Computed values

YPd5Al4 (space group P4/mmm) / DFT-r2SCAN / unit-cell volume (10 atoms): 154.6 Å³ / volume per atom: 15.46 Å³
YIn4N5 (space group I4/mmm) / DFT-r2SCAN / unit cell volume (Z = 2): 261.5 Å³ / volume per atom: 13.07 Å³
YPd4Ga6 (space group P-6m2) / DFT-r2SCAN / unit cell volume: 184.4 Å³ / number of formula units Z: 1 / volume per atom: 16.76 Å³
SnSb3Se6 (space group P21/m) / r²SCAN+rVV10 / volume of the conventional unit cell (Z = 2): 550.6 Å³
monoclinic lithium hexachloroindate (space group C2/m) / r²SCAN+rVV10 / conventional cell volume (20 atoms): 410.8 Å³
MgPo (magnesium polonide) (space group F-43m) / r²SCAN+rVV10 / unit cell volume: 290.9 Å³ / number of formula units Z: 4
Rb2NaAg2O4 (space group Cmcm) / DFT-r2SCAN / volume of the conventional unit cell: 711.4 Å³ / number of formula units Z: 4
Fe14GaGe (space group Cmmm) / DFT-r2SCAN / unit-cell volume: 383.0 Å³ / number of formula units Z: 2
CaPt5Sb2 (space group Immm) / DFT-r2SCAN / volume of the unit cell: 313.4 Å³ / number of formula units Z: 2
Sc2ZnIn (space group Fm-3m) / BEEF-vdW / cell volume: 335.9 Å³ / number of formula units Z: 4
HfRuN2 (space group P3m1) / DFT-PBEsol / unit cell volume (4 atoms): 45.15 Å³
Sc3In2Se4 (space group P-3m1) / r²SCAN+rVV10 / unit cell volume: 212.6 Å³ / number of formula units Z: 1
NiRu (space group P4/mmm) / DFT (LDA) / unit-cell volume (Z = 1): 23.20 Å³
Tm3S4 (space group Cmmm) / DFT-r2SCAN / volume of the conventional unit cell (Z = 2): 317.2 Å³
B2 AlRu (space group Pm-3m) / revPBE / volume of the unit cell: 27.30 Å³ / number of atoms in the cell: 2
Ge4Si (space group I41/amd) / DFT-HSE06 / conventional cell volume: 446.1 Å³ / number of formula units Z: 4